crystal; space group; functional; result
rhombohedral Nb7Rh6; R-3m; r2SCAN; "unit cell volume (hexagonal axes, 39 atoms) 629.1 Å³; volume per atom 16.13 Å³"
triclinic KSeO4; P-1; MACE-MPA-0 (machine-learned potential); "unit cell volume 220.5 Å³; number of atoms in the cell 12"
monoclinic Cr2F5; C2/m; r2SCAN+U; unit cell volume (Z = 4) 490.3 Å³
tetragonal Rb4FeSbCl12; P4/mmm; PBE; cell volume (18 atoms) 559.8 Å³
Sr8IrAu2; C2/m; r2SCAN+rVV10; "volume of the unit cell 929.5 Å³; number of atoms in the cell 22"
rhombohedral K2Na2ZnP2; R-3m; r2SCAN; "cell volume V (hexagonal axes) 619.7 Å³; number of atoms in the cell 21; volume per atom 29.51 Å³"
tetragonal Ti2Pt2NiCuAl2; P-4m2; PBEsol; "volume of the conventional unit cell 111.5 Å³; number of formula units Z 1; volume per atom 13.93 Å³"
TiW5; P-3m1; PBEsol; "cell volume V (6 atoms) 93.27 Å³; volume per atom 15.54 Å³"